DFT results

1. orthorhombic BeMg<sub>3</sub>TeS<sub>3</sub> (space group Amm2): DFT-r2SCAN unit cell volume (Z = 2) 363.8 Å³, volume per atom 22.74 Å³
2. zinc-blende ZnS (space group F-43m): DFT-r2SCAN volume of the unit cell (8 atoms) 156.6 Å³
3. KNa13Ra7Ba14Hg7As14S14 (space group P3): DFT-r2SCAN cell volume V (70 atoms) 2276 Å³
4. orthorhombic FeSi<sub>2</sub> (space group Cmce): DFT-r2SCAN cell volume 585.6 Å³, number of formula units Z 16
5. hexagonal TiS (space group P-6m2): DFT-HSE06 unit cell volume (2 atoms) 28.96 Å³, volume per atom 14.48 Å³
6. Na3LiI4 (space group Pm-3m): DFT-PBEsol unit cell volume (8 atoms) 250.3 Å³
7. hexagonal W<sub>2</sub>MoCrN<sub>4</sub> (space group P-62m): DFT-r2SCAN (remark: doubtful) volume of the unit cell (24 atoms) 232.2 Å³
8. monoclinic In<sub>2</sub>GaB<sub>3</sub>Al<sub>2</sub>P<sub>8</sub> (space group Pm): DFT-PBEsol unit cell volume 283.7 Å³, number of formula units Z 1, volume per atom 17.73 Å³